First-principles data

We ran HSE06 on Ca on the Y site in lanthanum yttrium oxide (LaYO3) (space group #156) (Ca doping level: 16.7%) and found that its theoretical largest E_g near the Fermi energy is 5.328 eV, its theoretical gap between the highest occupied and lowest unoccupied levels is 0.151 eV, its total magnetization of the cell is 0.995 μ_B and its maximum site-projected spin moment is 0.095 μ_B. When CdHgPI (space group #25) is calculated with PBE+D3(BJ), the theoretical largest E_g near the Fermi energy is 1.046 eV and the theoretical gap between the highest occupied and lowest unoccupied levels is 1.046 eV.